Simulation summary

* beta-MoSi2 [P6222], interstitial H, in the growth that favours it most: r²SCAN with HSE06 band edges formation energy with Fermi level in mid gap 2.57 eV
* C4H8Li2O8 [P-1], F on the O site, 2i site, fractional coordinates 0.34, 0.23, 0.47, in equilibrium with the competing phases the host would decompose into: r²SCAN+rVV10 with HSE06 band edges formation energy with Fermi level in mid gap 1.34 eV
* C7H6Cl2N4 [P2_1/c], F on the Cl site, position 4e, fractional coordinates 0.39, 0.1, 0.78, with the crystal's decomposition phases as atomic reservoirs: r²SCAN+rVV10 with HSE06 band edges formation energy with Fermi level in mid gap 0.43 eV
* SnMg2SiAs4 [I-4], Sn antisite on the Mg site, 2a site at x = 0, y = 0, z = 0, growth conditions giving the lowest defect formation energy: r²SCAN+rVV10 with HSE06 band edges formation energy with Fermi level in mid gap 0.82 eV
* stannite SnHgCu2Te4, missing Cu atom, in the growth limit that most favours this defect: r²SCAN+rVV10 with HSE06 band edges formation energy with Fermi level in mid gap 0.20 eV
* ordered Ga0.5Al1.5O3 [R-3], F on the O site, 18f (0.0, 0.31, 0.13), growth conditions giving the lowest defect formation energy: r²SCAN with HSE06 band edges (remark: further charges may be stable) formation energy with Fermi level in mid gap 0.49 eV
* SnIn2MgAs4 [I-42m], missing As atom, in the growth limit that most favours this defect: r²SCAN+rVV10 with HSE06 band edges (remark: further charges may be stable) formation energy with Fermi level in mid gap 1.96 eV
* ordered BeSe0.5S0.5 [I-42d], S antisite on the Se site, in the growth limit that most favours this defect: r²SCAN with HSE06 band edges formation energy with Fermi level in mid gap 0.03 eV
* defect chalcopyrite Ga2ZnS4 [I-4], N on the S site, in the growth limit that most favours this defect: r²SCAN with HSE06 band edges formation energy with Fermi level in mid gap 2.08 eV
* tetragonal Al2S3, P on the S site, Wyckoff position 16h (0, 0.02, 0.41), at the chemical potential limit most favourable to the defect: r²SCAN with HSE06 band edges (remark: further charges may be stable) formation energy with Fermi level in mid gap 1.02 eV
* Nb3SBr7 [P3m1], Cl on the Br site, Wyckoff position 3d (0.83, 0.17, 0.73), growth conditions most favorable for the defect: r²SCAN+rVV10 with HSE06 band edges formation energy with Fermi level in mid gap 0.06 eV
* ZnY2S4 [Pnma], Tm on the Y site, 4a site at x = 0, y = 0, z = 0, growth conditions giving the lowest defect formation energy: r²SCAN with HSE06 band edges formation energy with Fermi level in mid gap 0.01 eV
* ZnBaP2O7 [P-1], Al on the Zn site, in the growth limit that most favours this defect: r²SCAN with HSE06 band edges formation energy with Fermi level in mid gap 0.12 eV
* SnPtTe [Pca2_1], H interstitial defect, in the growth limit that most favours this defect: r²SCAN with HSE06 band edges formation energy with Fermi level in mid gap 1.16 eV
* TlBiTe2 [R-3m], interstitial Te, in the growth that favours it most: r²SCAN+rVV10 with HSE06 band edges formation energy with Fermi level in mid gap 1.38 eV
* TeO3 [R-3c], Sb on Te's site, in equilibrium with the phases into which the crystal would decompose: r²SCAN with HSE06 band edges (remark: further charges may be stable) formation energy with Fermi level in mid gap 1.47 eV